Simulation summary

When trigonal Ga6CuCa2 (space group P-3m1, trigonal) is calculated with DFT-r2SCAN, the Ca 3d PDOS at E_F (states/eV/Ca atom) is 0.40, the Cu 3d PDOS at E_F (states/eV/Cu atom) is 0.16, the Ga 4s PDOS at E_F (states/eV/Ga atom) is 0.074 and the Ga 4p PDOS at E_F (states/eV/Ga atom) is 0.34. When P42/nmc HfO2(101) on P-3m1 La2O2S(0001) is calculated with r2SCAN+rVV10 with HSE06 band edges, the band offset VBM(HfO2) − VBM(La2O2S) is -0.889 eV and the band offset CBM(HfO2) − CBM(La2O2S) is 1.33 eV. When Ag2Ga8Al (space group C2/m) is calculated with DFT-r2SCAN, the mean atoms-in-molecules (AIM) charge on Ag is -0.48 e, the mean atoms-in-molecules (AIM) charge on Ga is -0.03 e and the mean atoms-in-molecules (AIM) charge on Al is 1.22 e. We ran DFT-PBEsol on CrB-type vanadium monoboride (uniaxial [010] strain of -0.8%) and found that its lowest optical-branch frequency at the BZ center (negative for an imaginary mode) is 290.7 1/cm. We ran r2SCAN+U on tetragonal FeBiO4 (space group I4_1md, tetragonal) and found that its m*_DOS (electrons) is 0.23 m0, its N_c at 300 K is 2.8e+18 per cm³, its energy of the next same-spin conduction band above the lowest conduction band is 1.66 eV, its valence-band hole effective mass is 1.8 m0, its density of states effective mass of holes is 4.0 m0 and its effective density of states in the valence band at 300 K is 2e+20 per cm³. We ran DFT-r2SCAN on hexagonal Mn2Tb3C6 (space group P6_3/m, hexagonal) and found that its mean on-site force constant Φ_ii of Tb is 156 N/m, its mean on-site force constant Φ_ii of Mn is 279 N/m and its mean on-site force constant Φ_ii of C is 336 N/m. We ran DFT-PBEsol on Rh10SiGe5 (space group Pm) and found that its density of states N(E) averaged over approximately E_F ± 0.4 eV is 0.525 states/eV per atom. When orthorhombic CoRhAg (space group Pmm2, orthorhombic) is calculated with DFT (LDA) (remark: doubtful: it includes the strain energy of another functional's geometry), the heat of formation is 0.24 eV atom⁻¹. When H_{i} migration in BAs (boron monoarsenide) (zinc-blende, singly positive) is calculated with CCSD(T) embedded in RPA+ (remark: The region's orbitals weren't clearly set apart from the rest in both structures, so the two regions may not be alike; The program warned of embedding_orbital_count_uncertain; this method missed its lab check), the 3D migration barrier is 0.72 eV. When monoclinic BiPbKSe3 (space group P2_1/m, monoclinic) is calculated with r2SCAN+rVV10, the V_zz(K) is -1.19 ×10²¹ V/m², the EFG asymmetry (K) is 0.01, the absolute value of eQV_zz/h at the potassium nucleus is 1.73 MHz, the maximum potassium nuclear quadrupole resonance (NQR) frequency is 0.864 MHz, the V_zz(Pb) is -5.54 ×10²¹ V/m² and the EFG asymmetry (Pb) is 0.89. When Cu_{In} in orthorhombic HfInCuS4 (space group Imma, orthorhombic) is calculated with r2SCAN with HSE06 band edges, the trap level E_t − E_v (-/2-) is 1.05 eV and the trap depth E_c − E_t (-/2-) is 0.25 eV. When cubic NbAu3Te4 (space group P-43m, cubic) is calculated with r2SCAN+rVV10 and r2SCAN (remark: signs depend on the cell's orientation), the piezoelectric coefficient d14 is -9.4 pC/N. When the junction between AlxGa1−xAs (x = 0.5) and AlxGa1−xAs (x = 0.0625), (001) orientation, at the in-plane lattice constant of GaAs is calculated with HSE06+SOC, the band offset CBM(Al0.0625Ga0.9375As) − CBM(Al0.5Ga0.5As) is -0.329 eV, the band offset VBM(Al0.5Ga0.5As) − VBM(Al0.0625Ga0.9375As) is -0.253 eV, the computed E_g(Al0.5Ga0.5As) is 1.956 eV and the computed E_g(Al0.0625Ga0.9375As) is 1.373 eV. We ran DFT-r2SCAN on the (20-1) face of B-gadolinium(III) oxide (outermost layer O, subsurface O and 2 Gd) and found that its m_loc of the uppermost Gd sites is 6.83 μB. We ran r2SCAN+rVV10 on orthorhombic Rb2SiAs2 (space group Ibam, orthorhombic) and found that its dE_g/dP is 15.7 meV/GPa, its computed bandgap volume deformation potential α_V is -0.36 eV and its bulk modulus (K) is 23.0 GPa. When Cu2ZnSiSe2S2 (space group Fmm2) is calculated with DFT-r2SCAN, the E above hull is 14 meV atom⁻¹, the cohesive energy per atom is 3.68 eV atom⁻¹ and the mass per unit volume is 4.73 g/cm3. We ran DFT-r2SCAN on the (11-1) face of monoclinic HgCu2GeSeS3 (space group Cm, monoclinic) (outermost layer half a layer of Hg, subsurface S and Cu, from the bulk band edges) and found that its surface ionisation energy is 5.03 eV. We ran DFT-r2SCAN on hexagonal AlTi2B6 (space group P6/mmm, hexagonal) and found that its bare Drude plasma energy is 4.31 eV, its lowest of the three principal unscreened plasma energies is 4.03 eV, its lowest plasmon energy ħω_pl is 22.85 eV, its solar absorptance of an opaque sample is 45 %, its luminous transmittance of a 10 nm thick film is 21 % and its spectral width of the hyperbolic regime is 0.00 eV. When orthorhombic MnYS3 (space group Pnma, orthorhombic) is calculated with DFT-r2SCAN, the mass per unit volume is 4.07 g/cm3. When tetragonal AlNbMn2 (space group P4/mmm, tetragonal) is calculated with DFT-r2SCAN, the bare Drude plasma energy is 4.23 eV, the lowest of the three principal unscreened plasma energies is 3.79 eV, the lowest plasmon energy ħω_pl is 18.29 eV, the solar absorptance of an opaque sample is 46 %, the luminous transmittance of a 10 nm thick film is 24 % and the spectral width of the hyperbolic regime is 0.00 eV. When monoclinic Er2LaK3S6 (space group C2/m, monoclinic) is calculated with r2SCAN+rVV10 (remark: 4f levels left out), the E above hull is 10 meV atom⁻¹ and the mass per unit volume is 4.15 g/cm3. We ran DFT-r2SCAN on monoclinic InNiLa4 (space group P2_1/m, monoclinic) and found that its average Bader volume of La is 28.7 Å3, its average Bader volume of Ni is 26.0 Å3 and its average Bader volume of In is 42.5 Å3. When trigonal Pt2MgO6 (space group P-31m, trigonal) is calculated with DFT-r2SCAN, the shear modulus is 67.1 GPa, the Young's modulus (Y) is 174 GPa, the Poisson's coefficient ν is 0.30, the mass per unit volume is 8.57 g/cm3, the bulk modulus (K) is 131 GPa and the universal anisotropy factor A_U is 0.80. We ran DFT-r2SCAN on neutral antisite vanadium on the Ti sublattice in rhombohedral VTi2Zr2C5 (space group R-3m, rhombohedral) (40-atom simulation cell) and found that its average outward relaxation of the first-neighbor shell around the defect is -0.034 angstrom and its largest host-atom relaxation distance is 0.034 angstrom.